Simulation summary

Na4TlF4Br in C2/m by PET-MAD-S 1.6 (machine-learned potential) -> cell volume (Z = 2) 328.0 Å³
potassium arsenide (K3As) in #194 by PET-OMAD-S (machine-learned potential) -> cell volume 291.9 Å³, number of atoms in the cell 8, volume per atom 36.49 Å³
intermetallic Hf3Zr2Al in #65 by r2SCAN -> cell volume 256.2 Å³, number of atoms in the cell 12
Cu2Zr2GeSiSb2 in #115 by HSE06 -> cell volume 147.6 Å³, number of formula units Z 1
LiP3H2 in P21/c by r2SCAN -> cell volume (24 atoms) 421.9 Å³
cesium lead iodide (CsPbI3) in #63 by PET-MAD-S 1.6 (machine-learned potential) -> cell volume 931.5 Å³, number of formula units Z 4, volume per atom 46.58 Å³
CdSiP2 in #122 by r2SCAN -> cell volume (16 atoms) 339.8 Å³
intermetallic CoFe in #166 by PBEsol -> cell volume (hexagonal axes) 65.39 Å³, number of formula units Z 3
barium zirconium fluoride (BaZrF6) in #225 by PET-OMAD-S (machine-learned potential) -> cell volume 774.8 Å³, number of formula units Z 4
potassium calcium copper fluoride (K2CaCu3F12) in #12 by r2SCAN -> cell volume 514.8 Å³, number of formula units Z 2
magnesium zinc oxide (Mg3ZnO4) in #123 by PBEsol -> cell volume 76.39 Å³, number of formula units Z 1, volume per atom 9.549 Å³
gadolinium palladium germanide (GdPd2Ge2) in #139 by r2SCAN -> cell volume 183.9 Å³, number of formula units Z 2
CaIrO4 in C2/c by r2SCAN -> cell volume 337.3 Å³, number of atoms in the cell 24
rock-salt ScN by PBE -> cell volume (8 atoms) 91.84 Å³, volume per atom 11.48 Å³
B20 RuGe in P213 by PBEsol -> cell volume 112.6 Å³, number of formula units Z 4, volume per atom 14.08 Å³
lutetium nickel osmium hydride (LuNiOsH6) in #160 by r2SCAN -> cell volume (hexagonal axes) 238.4 Å³, number of formula units Z 3, volume per atom 8.830 Å³
Ag2BaSiTe3Se in #8 by PBEsol -> cell volume 469.4 Å³, number of atoms in the cell 16, volume per atom 29.34 Å³
intermetallic Hf5Zn in #123 by r2SCAN -> cell volume 126.0 Å³, number of atoms in the cell 6
tantalum hafnium oxide (Ta3HfO8) in #139 by r2SCAN -> cell volume (Z = 2) 248.7 Å³
Al3B3N4Sb2 in #38 by PBE+D3(BJ) -> cell volume (Z = 2) 324.4 Å³
RuAl2Si in Pmma by r2SCAN -> cell volume 1217 Å³, number of formula units Z 20
ScHfZrTi5 in Amm2 by r2SCAN -> cell volume (Z = 2) 311.0 Å³
intermetallic Mg2Pt5In in #55 by r2SCAN -> cell volume 252.8 Å³, number of formula units Z 2
Ga2AlNAs2 in Imm2 by PBE+D4 -> cell volume 218.3 Å³, number of atoms in the cell 12, volume per atom 18.19 Å³